Calculated properties

When Hf7TaC5 (hafnium tantalum carbide) (space group Cm) is calculated with MACE-MPA-0 (machine-learned potential), the volume of the unit cell (26 atoms) is 387.1 Å³ and the volume per atom is 14.89 Å³.
When Hg5 Se4 Te1 (space group R3m) is calculated with PBEsol, the unit cell volume (hexagonal axes) is 903.3 Å³ and the number of formula units Z is 3.
When Br1 O4 W1 Y1 (space group P-1) is calculated with r2SCAN+rVV10, the cell volume V is 490.8 Å³, the number of atoms in the cell is 28 and the volume per atom is 17.53 Å³.
When Al2 As1 N1 (space group Cm) is calculated with MACE-MPA-0 (machine-learned potential) (remark: doubtful: it relaxed to a cell whose proportions differ from the given one's by over 8%), the unit cell volume (Z = 4) is 254.0 Å³ and the volume per atom is 15.88 Å³.
When AlOsO4 (aluminum osmium oxide) (space group Cmmm) is calculated with r²SCAN, the volume of the unit cell (12 atoms) is 118.6 Å³ and the volume per atom is 9.880 Å³.
We ran r2SCAN+rVV10 on C6H18Cl4N2Pt (space group P21/c) and found that its unit-cell volume (62 atoms) is 622.5 Å³.
We ran r²SCAN on TaRu4NiAl2 (space group R-3m) and found that its cell volume (hexagonal axes, Z = 3) is 326.6 Å³ and its volume per atom is 13.61 Å³.
When Ge3 Si1 (space group Cm) is calculated with SevenNet-l3i5 (machine-learned potential), the unit cell volume is 182.3 Å³, the number of atoms in the cell is 8 and the volume per atom is 22.78 Å³.